* monoclinic RbNa3Ga4Se6 in C2/m, no. 12: r2SCAN+rVV10 Rb 4p orbital occupancy per atom 6.0, centre of gravity of the occupied Rb 4p states with respect to the top of the valence band -10.79 eV, Ga 4s orbital occupancy per atom 1.1, centre of gravity of the occupied Ga 4s states with respect to the top of the valence band -6.51 eV, Ga 4p orbital occupancy per atom 1.8, Se 4p orbital occupancy per atom 4.8
* orthorhombic YZrGa3 in Cmcm, no. 63: DFT (r2SCAN) Ga 4p orbital occupancy per atom 2.4, barycentre of the filled part of the Ga 4p band referenced to the Fermi energy -2.71 eV
* monoclinic La5As2O10Cl in C2/m, no. 12: DFT (r2SCAN) La 5d orbital occupancy per atom 1.1, centre of gravity of the occupied La 5d states with respect to the top of the valence band -2.50 eV, La 4f orbital occupancy per atom 0.2, centre of gravity of the occupied La 4f states with respect to the top of the valence band -1.60 eV, As 4s orbital occupancy per atom 1.3, centre of gravity of the occupied As 4s states with respect to the top of the valence band -6.79 eV
* monoclinic Ca2YSbO6 in Pc, no. 7: DFT (r2SCAN) Y 4d orbital occupancy per atom 1.2, centre of gravity of the occupied Y 4d states with respect to the top of the valence band -2.10 eV, Sb 5s orbital occupancy per atom 0.7, centre of gravity of the occupied Sb 5s states with respect to the top of the valence band -7.00 eV, Sb 5p orbital occupancy per atom 1.0, centre of gravity of the occupied Sb 5p states with respect to the top of the valence band -3.88 eV
* monoclinic Pd6CuGa5 in P2/m, no. 10: DFT (r2SCAN) Pd 4d orbital occupancy per atom 9.3, barycentre of the filled part of the Pd 4d band referenced to the Fermi energy -3.68 eV, Cu 3d orbital occupancy per atom 9.8, barycentre of the filled part of the Cu 3d band referenced to the Fermi energy -2.53 eV, Ga 4s orbital occupancy per atom 1.0, barycentre of the filled part of the Ga 4s band referenced to the Fermi energy -7.69 eV
* tetragonal KBC4N4 in I4_1/a, no. 88: DFT (r2SCAN) N 2p orbital occupancy per atom 3.5, centre of gravity of the occupied N 2p states with respect to the top of the valence band -0.89 eV
* rhombohedral Rb2Cd(SeO3)2 in R-3m, no. 166: DFT (r2SCAN) O 2p orbital occupancy per atom 5.0, centre of gravity of the occupied O 2p states with respect to the top of the valence band -2.16 eV
* tetragonal Ba2NiBiN in P4/mmm, no. 123: r2SCAN+rVV10 Ba 5p orbital occupancy per atom 6.0, barycentre of the filled part of the Ba 5p band referenced to the Fermi energy -13.86 eV, Ni 3d orbital occupancy per atom 8.6, barycentre of the filled part of the Ni 3d band referenced to the Fermi energy -2.06 eV, Bi 6s orbital occupancy per atom 1.8, barycentre of the filled part of the Bi 6s band referenced to the Fermi energy -10.28 eV
* C12H16CoN6O2S2 in P-1: r2SCAN+rVV10 Co 3d orbital occupancy per atom 7.2, centre of gravity of the occupied Co 3d states with respect to the top of the valence band -2.02 eV, C 2p orbital occupancy per atom 2.5, centre of gravity of the occupied C 2p states with respect to the top of the valence band -5.82 eV, O 2p orbital occupancy per atom 5.1, centre of gravity of the occupied O 2p states with respect to the top of the valence band -5.54 eV
* monoclinic RhPtBi4 in P2_1/c, no. 14: r2SCAN+rVV10 Rh 4d orbital occupancy per atom 8.5, barycentre of the filled part of the Rh 4d band referenced to the Fermi energy -2.20 eV, Pt 5d orbital occupancy per atom 9.0, barycentre of the filled part of the Pt 5d band referenced to the Fermi energy -3.31 eV, Bi 6s orbital occupancy per atom 1.8, barycentre of the filled part of the Bi 6s band referenced to the Fermi energy -10.84 eV
* hexagonal AmPd2Au3 in P6/mmm, no. 191: DFT (r2SCAN) Au 5d orbital occupancy per atom 9.7, barycentre of the filled part of the Au 5d band referenced to the Fermi energy -4.49 eV
* tetragonal Ba2Pd3AuBi4 in P-4m2, no. 115: r2SCAN+rVV10 Ba 5p orbital occupancy per atom 6.0, barycentre of the filled part of the Ba 5p band referenced to the Fermi energy -13.74 eV, Pd 4d orbital occupancy per atom 9.4, barycentre of the filled part of the Pd 4d band referenced to the Fermi energy -2.91 eV, Au 5d orbital occupancy per atom 9.7, barycentre of the filled part of the Au 5d band referenced to the Fermi energy -4.71 eV
* monoclinic Ba3PdIn3 in C2/m, no. 12: DFT (r2SCAN) Ba 5p orbital occupancy per atom 6.0, barycentre of the filled part of the Ba 5p band referenced to the Fermi energy -14.12 eV, Pd 4d orbital occupancy per atom 9.5, barycentre of the filled part of the Pd 4d band referenced to the Fermi energy -2.86 eV, In 5s orbital occupancy per atom 1.5, barycentre of the filled part of the In 5s band referenced to the Fermi energy -5.14 eV
* tetragonal Bi3O4At in P4/mmm, no. 123: DFT (r2SCAN) At 6p orbital occupancy per atom 5.4, centre of gravity of the occupied At 6p states with respect to the top of the valence band -1.67 eV
* monoclinic CsYInTe3 in P2_1/m, no. 11: r2SCAN+rVV10 Cs 5p orbital occupancy per atom 6.0, barycentre of the filled part of the Cs 5p band referenced to the Fermi energy -8.73 eV, Y 4d orbital occupancy per atom 1.9, In 5s orbital occupancy per atom 1.3, barycentre of the filled part of the In 5s band referenced to the Fermi energy -4.98 eV, In 5p orbital occupancy per atom 1.8
* hexagonal Zr6RhSn2 in P-62m, no. 189: DFT (r2SCAN) Zr 4d orbital occupancy per atom 3.0, barycentre of the filled part of the Zr 4d band referenced to the Fermi energy -1.56 eV, Rh 4d orbital occupancy per atom 8.2, barycentre of the filled part of the Rh 4d band referenced to the Fermi energy -3.25 eV, Sn 5s orbital occupancy per atom 1.3, barycentre of the filled part of the Sn 5s band referenced to the Fermi energy -7.84 eV